First-principles data

| Crystal | Symmetry | Case | Method | Remark | Result |
|---|---|---|---|---|---|
| Sr₄Zr₃TiO₁₂ | #2 | - | r²SCAN | - | formation energy relative to the convex hull 14 meV per atom; crystal binding energy relative to isolated atoms 6.69 eV atom⁻¹; calculated density 5.35 g/cc |
| NaPrPb | #62 | - | r²SCAN | - | V/N 30.8 Å³/atom |
| NbPt3 | P21/m | - | MS2 | - | formation enthalpy -0.71 eV atom⁻¹ |
| Co₂Ga₂Sn | #164 | - | r²SCAN | - | DOS at the Fermi level 0.55 per eV per atom |
| PdNiAgIn2 | P3m1 | - | HSE06 | - | bulk modulus K 103 GPa |
| Nb₂Mn₃Rh | #194 | Ru_Rh center, 1 out of 6 | HSE12s | doubtful: it relaxed to a cell whose proportions differ from the given one's by over 8% | density of states within about 0.4 eV of the Fermi energy 0.570 states/eV per atom |
| Ti₃Ga–GaN(0001̄) interface | - | - | r2SCAN with HSE06 band edges | this method failed its lab check | electron injection barrier 0.35 eV; hole injection barrier 2.80 eV |
| CaBe₂As₂ | #164 | at 600 kelvin | r²SCAN | - | intragrain lattice thermal conductivity along a for a grain size of 100 nm 10 W/mK; b-axis lattice thermal conductivity of a single 100 nm grain 10 W/mK; intragranular κ_lat along the c axis (grain size 100 nm) 5.0 W/mK |